First-principles data

| crystal | space group | theory | energy of formation [eV/atom] |
|---|---|---|---|
| SrCaI₃Br | No. 12 | rVV10 | -2.1 |
| CdAsP | No. 24 | HSEsol | -0.1 |